Calculated properties

Q: What does r2SCAN meta-GGA give for Ag2CdGeS4 in Pmn21 (remark: signs depend on the cell's orientation)?
A: The EO coefficient r33 is -4.29 pm/V, the EO coefficient r23 is 2.24 pm/V, the EO coefficient r42 is 1.66 pm/V, the EO coefficient r51 is 1.22 pm/V and the EO coefficient r13 is 0.94 pm/V.

Task: estimate the HSE06 hybrid DFT result for the K_Sn–Na_Sn pair in alpha-SnO.
Answer: μ_spin(q = -2) 0 μ_B

Q: What does r2SCAN meta-GGA give for Ta₂Ba₃O₇ in I4/mmm, no. 139?
A: The root-mean-square band velocity at EF is 5.45 10⁵ m/s, the unscreened plasma frequency along a is 4.05 eV, the b-axis plasma frequency is 4.05 eV and the ħω_p,c is 1.30 eV.

Task: estimate the r2SCAN meta-GGA result for Mg₅Ge₃ in I4/mcm, no. 140.
Answer: elastic tensor component C11 95.6 GPa, elastic tensor component C12 57.6 GPa, elastic tensor component C13 31.3 GPa, elastic tensor component C33 74.7 GPa, elastic tensor component C44 13.9 GPa and elastic tensor component C66 46.6 GPa

Q: What does r2SCAN with HSE06 band edges give for P vacancy in LaSiP3 in P21/c (site 4e at 0.32 0.71 0.74) (remark: further charges may be stable)?
A: The E(+/0) - E_VBM is 1.25 eV and the E_CBM - E(+/0) is 0.02 eV.

Q: What does r2SCAN+rVV10 give for C₂H₈N₈O₆Sr in C2/c, no. 15?
A: The volume is 9.8 A^3/atom.

Q: What does r2SCAN meta-GGA give for AlPdSc₄ in F4̄3m, no. 216?
A: The electron population outside the atomic regions per formula unit is 0.24.

Task: estimate the HSE06 hybrid DFT result for post-titanite CaGe₂O₅.
Answer: a-axis lattice thermal conductivity at 300 K (BTE, HSE06) 7.18 W/mK, b-axis lattice thermal conductivity at 300 K (HSE06, phonon BTE) 10.87 W/mK, c-axis κl at T = 300 K obtained by solving the BTE at the HSE06 level 10.90 W/mK, thermal-conductivity-weighted median phonon mean free path at 300 K from HSE06 BTE calculations 58.4 nm, mean lattice contribution to the thermal conductivity at 300 K with all elements monoisotopic (Boltzmann equation, HSE06) 9.82 W/mK and proportion of heat-carrying phonon scattering due to 4-phonon interactions at 300 K (Peierls-Boltzmann equation, HSE06 hybrid functional) 3.6 %

Task: estimate the DFT-LDA result for VTa₃Hf₂C₄ in C2, no. 5 (remark: doubtful: it includes the strain energy of another functional's geometry).
Answer: formation enthalpy -0.70 eV per atom

Task: estimate the r2SCAN+rVV10 result for Ag₃K₃P₂ in R3̄m, no. 166.
Answer: net spin moment 0.00 μ_B/atom

Task: estimate the SOGGA result for the neutral point defect Vac_O (site 1 of 10) in V₂NbTaO₁₀ in P1, no. 1 (supercell of 28 atoms).
Answer: total spin moment per cell 1.999 μ_B and largest single-site spin moment (m_max) 0.896 μ_B

Q: What does r2SCAN meta-GGA give for La3Cu2AgIn3 in P-62m?
A: The formation enthalpy is -0.47 eV per atom.